First-principles data

r2SCANh gives 2H delafossite AlAuO2 a volume of the conventional unit cell (8 atoms) of 88.40 Å³. PET-OMat-S (machine-learned potential) gives bcc Fe (Im-3m) a volume of the conventional unit cell (2 atoms) of 22.77 Å³ and a volume per atom of 11.39 Å³. r²SCAN predicts that LaAuSn (P-6m2) has a unit cell volume of 80.10 Å³ and a number of formula units Z of 1. GGA-PBEsol gives WN (P63mc, #186) a cell volume V (Z = 8) of 160.1 Å³. r²SCAN predicts that Al3MgO (P-3m1, #164) has a volume of the conventional unit cell (20 atoms) of 282.6 Å³. PET-OMAD-S (machine-learned potential) gives Ru2PtAl3 (Cmmm) a cell volume V (Z = 2) of 160.3 Å³. r²SCAN predicts that chalcopyrite CdGeP2 has a unit cell volume (Z = 4) of 359.5 Å³. GGA-PBEsol predicts that TiN (P63/mmc, #194) has a cell volume V (Z = 4) of 76.95 Å³. r²SCAN gives HgSnSeTe (Pmm2, #25) a cell volume (4 atoms) of 116.6 Å³. GGA-PBEsol gives NbScO4 (Cmc21, #36) a unit cell volume (24 atoms) of 302.3 Å³. GGA-PBE gives Ti4Mg4B6O5 (R-3m, #166) a conventional cell volume (hexagonal axes, 57 atoms) of 522.1 Å³ and a volume per atom of 9.160 Å³. r²SCAN predicts that OsInO4 (P21/c, #14) has a unit-cell volume (12 atoms) of 142.0 Å³. r2SCAN+D3(BJ) gives Cu2Te (Cmcm, #63) a volume of the unit cell (Z = 4) of 229.1 Å³. r²SCAN predicts that SnIn2S (I-42d, #122) has a volume of the unit cell (16 atoms) of 497.6 Å³. PET-MAD-S 1.6 (machine-learned potential) gives InZn (Pm-3m, #221) a cell volume (Z = 1) of 40.41 Å³. HSE gives SnHgK2Te4 (I-42m, #121) a unit-cell volume (Z = 2) of 568.0 Å³ and a volume per atom of 35.50 Å³.